[r2SCAN+rVV10] monoclinic Y6PtTe5 in C2/m (remark: metallic, and in good metals electrons carry most of the heat): K/μ = 1.51, speed of sound (longitudinal) = 3.92 km/s, shear sound velocity = 2.33 km/s, mean sound velocity vm = 2.58 km/s, Debye temperature (ΘD) = 250 K, minimum lattice contribution to the thermal conductivity = 0.51 W/(m·K)
[r2SCAN with spin–orbit coupling] monoclinic Rb2Li2SnO4 in C2/m: VB spin splitting = 0.00 meV, linear-in-k valence-band spin-splitting parameter = 0.00 eV Å, energy separation of the spin-split conduction bands = 0.00 meV, conduction band spin splitting parameter αc = 0.00 eV Å
[mBEEF] tetragonal In2GaPSb2(100) slab in I-4m2, 10.9-Å-thick slab: E_vac − E_VBM = 4.9 eV
[r2SCAN] Sc4In in I4/mmm: n(Sc 3d) per atom summed over filled states = 1.8, DOS-weighted average of E − EF over occupied Sc 3d states = -1.05 eV, n(In 5s) per atom summed over filled states = 1.2, DOS-weighted average of E − EF over occupied In 5s states = -5.87 eV, n(In 5p) per atom summed over filled states = 2.6, DOS-weighted average of E − EF over occupied In 5p states = -2.42 eV
[r2SCAN] tetragonal TiRh5In4 in P4/mmm: reflectivity at 450 nm = 45 %, reflectivity at 550 nm = 46 %, reflectivity at 633 nm = 48 %, reflectivity at 650 nm = 48 %
[PBEsol] BeInAlTeSe3 in P1, at 1.5 GPa (remark: doubtful): average ε∞ = 7.897, long-wavelength refractive index n∞ averaged over polarisation directions = 2.810
[r2SCAN] tetragonal La2MnPt4Ge3 in P-4m2: crystallographic density Dx = 11.3 g/cm3
[HSE06] monoclinic Ba4Ga2O7 in P2_1/c, substitutional chlorine on the oxygen site, 4e Wyckoff site, (x, y, z) = (0.01, 0.66, 0.18): charge-state transition level (−1/+1) referenced to the VBM = 4.19 eV, charge-state transition level (−1/+1) under the CBM = 0.86 eV
[HSE06] cubic LaCaAuAg in F-43m (remark: without LO-TO splitting): maximum zone-center phonon frequency (no LO-TO splitting) = 170 cm-1
[LDA] tetragonal Zn3P2: computed band gap = 0.2 eV; vs experimental value: band gap 1.5 eV (tetragonal, direct)
[PBEsol] tetragonal PrPd2As2 in I4/mmm: V/N = 19 Å^3/atom
[r2SCAN] FeIr3Ga2 in P4/mmm: E_f = -0.4 eV/atom
[r2SCAN] monoclinic Na3Tl2Br5 in C2/m, neutral bromine monovacancy (4-fold site), 30-site supercell: computed largest energy gap near the Fermi level = 2.658 eV, computed electronic gap between occupied and empty levels = 0.573 eV
[PBEsol+SOC] monoclinic Co2In in C2/m: magnetic moment = 0.9 μB per atom
[r2SCAN shifted to the HSE06 gap] orthorhombic Sc3IrO7 in C222_1: refractive index n (λ → ∞) = 2.47, optical dielectric constant = 6.09, 589 nm refractive index = 2.67, zero-frequency electronic birefringence Δn(0) = 0.078, optical birefringence at 589 nm = 0.281, direct optical absorption onset E_onset at 1 μm⁻¹ = 1.71 eV
[r2SCAN+rVV10] trigonal MgZr2N3 in P-3m1: second-highest principal plasma energy divided by the highest = 1, total solar absorptance of a smooth, flat surface = 57 %, daylight transmittance at a film thickness of 10 nm = 67 %, quasi-static Q_LSPR (−ε1/ε2) at 1064 nm = 0.48, reflectance at 1064 nm = 71 %, polarization contrast in reflectance at 1064 nm = 52 points
[r2SCAN] monoclinic Sr3PdGa10O20 in C2/m: electron effective mass along [010] = 18 mₑ
[r2SCAN] tetragonal Ga8Al in I4/mmm: (ρλ)_max (worst transport axis) = 6.40 ×10⁻¹⁶ Ω m²
[r2SCAN+rVV10] rhombohedral K4PtAs2 in R-3m: distance to the convex hull = 24 meV atom⁻¹, energy of cohesion = 2.79 eV/atom, crystallographic density Dx = 3.40 g/cm3, heat of formation with spin-orbit effects included = -0.502 eV/atom
[r2SCAN] monoclinic Na2ZnGeO4 in Pc: max. EO coefficient rij = 0.87 pm/V, maximum electro-optic figure of merit n³r = 4.26 pm/V, highest n³r normalized by the relative permittivity in the field direction = 0.65 pm/V
[r2SCAN] La2CuSi3 in Fmmm: reflectance trough wavelength = 480 nm, R at the reflectance dip = 43 %
[HSE06] triclinic V4O7F5 in P1: computed band gap = 2.2 eV
[r2SCAN+rVV10] monoclinic RbMgSnTe3 in P2_1/m: N(EF) including spin-orbit coupling = 0.36 per eV per atom
[r2SCAN+rVV10] trigonal HgInSBr in P3m1: EFG Vzz (In) = -10.2 ×10²¹ V/m², quadrupole asymmetry parameter for indium = 0.00, In quadrupolar coupling constant CQ (absolute value) = 190 MHz, highest In NQR frequency = 31.7 MHz, EFG Vzz (S) = -5.46 ×10²¹ V/m², quadrupole asymmetry parameter for sulfur = 0.00